Calculated properties

Compound & Functional & Remark & Vibrational entropy at 300 K [k_B per atom] & Zero-point energy [meV/atom] \\
\hline
a-Si0.87Al0.13O1.766N0.113 & r²SCAN+rVV10 & a learned potential made the glass & 1.64 & 104 \\
amorphous Si55La36Mg9 oxide & r²SCAN+rVV10 & a learned potential made the glass & 2.21 & 83.9 \\
a-(In2O3)0.25(SnO2)0.362(GeO2)0.237(ZnO)0.15 & r²SCAN+rVV10 & a learned potential made the glass & 2.51 & 66.7 \\
amorphous Si58P16Ti15B11 oxide & r²SCAN+rVV10 & a learned potential made the glass; the cells have voids & 1.78 & 104 \\
a-Si30N17O10H43 (at.%, density 2.040 g/cm³) & r²SCAN+rVV10 & a learned potential made the glass & 1.24 & 157 \\
amorphous Si53Y30La17 oxide & r²SCAN+rVV10 & a learned potential made the glass & 2.18 & 83.5 \\
amorphous Nb50Ta50 oxide & r²SCAN+rVV10 & a learned potential made the glass & 2.39 & 71.8 \\
a-(SiO2)0.648(ZnO)0.253(Y2O3)0.06(Na2O)0.038 & r²SCAN+rVV10 & a learned potential made the glass & 2.10 & 88.6 \\
amorphous Si57C37H6 at 2.329 g/cm³ & r²SCAN+rVV10 & a learned potential made the glass & 1.52 & 95.9 \\
a-(SiO2)0.63(ZnO)0.19(TiO2)0.18 & r²SCAN+rVV10 & a learned potential made the glass & 1.97 & 92.6 \\
a-Si0.67Al0.33O0.937N0.599 & r²SCAN+rVV10 & a learned potential made the glass & 1.44 & 103 \\
a-HfO2–ZrO2 (59 mol% HfO2, 41 mol% ZrO2) & r²SCAN+rVV10 & a learned potential made the glass & 2.36 & 67.9 \\
a-As20Sb27Te53 (at.%) & r²SCAN+rVV10 & a learned potential made the glass & 5.83 & 18.8 \\
a-(SnO2)0.765(Al2O3)0.235 & r²SCAN+rVV10 & a learned potential made the glass & 2.06 & 76.7 \\
amorphous Hf93Al7 oxynitride with 50% N & r²SCAN+rVV10 & a learned potential made the glass & 2.47 & 68.8 \\
amorphous Ti49Ta20B31 alloy (at.%) & DFT-r2SCAN & a learned potential made the glass & 2.95 & 54.5 \\
amorphous Zr58Si23Ti19 oxide & r²SCAN+rVV10 & a learned potential made the glass & 2.08 & 77.9 \\
amorphous W68Fe16Mo16 alloy (at.%) & DFT-r2SCAN & a learned potential made the glass; some cells are partly ordered & 4.34 & 28.1 \\
amorphous Al64Hf36 oxide & r²SCAN+rVV10 & a learned potential made the glass & 1.90 & 81.9 \\
amorphous Ta84Si16 oxide & r²SCAN+rVV10 & a learned potential made the glass & 2.38 & 76.1 \\
a-(La2O3)0.52(Al2O3)0.48 & r²SCAN+rVV10 & a learned potential made the glass & 2.48 & 69.0 \\
a-In17Ge40Te43 (at.%) & r²SCAN+rVV10 & a learned potential made the glass & 5.47 & 21.0 \\
a-Si0.65Al0.3B0.05O0.627N0.798 & r²SCAN+rVV10 & a learned potential made the glass & 1.37 & 106 \\
amorphous Sn71Ga21In8 oxide & r²SCAN+rVV10 & a learned potential made the glass & 2.35 & 68.9 \\
a-Co56Si9B35 (at.%) & DFT-r2SCAN & a learned potential made the glass & 2.49 & 61.5 \\
amorphous Si53Na26Zr12Ti9 oxide & r²SCAN+rVV10 & a learned potential made the glass & 2.09 & 87.4 \\
amorphous Co72Ta11Fe10B7 alloy (at.%) & DFT-r2SCAN & a learned potential made the glass & 3.55 & 39.0 \\
amorphous Si72Ca17Y11 oxynitride with 33% N & r²SCAN+rVV10 & a learned potential made the glass & 1.76 & 95.7 \\
amorphous Hf78Ba22 oxide & r²SCAN+rVV10 & a learned potential made the glass & 2.77 & 62.1 \\
a-In5Ge9As5Se81 (at.%) & r²SCAN+rVV10 & a learned potential made the glass & 5.15 & 25.5 \\
a-(Al2O3)0.92(Sc2O3)0.08 & r²SCAN+rVV10 & a learned potential made the glass & 1.60 & 89.8 \\
a-(Ta2O5)0.401(HfO2)0.394(ZrO2)0.146(Nb2O5)0.058 & r²SCAN+rVV10 & a learned potential made the glass & 2.44 & 70.5 \\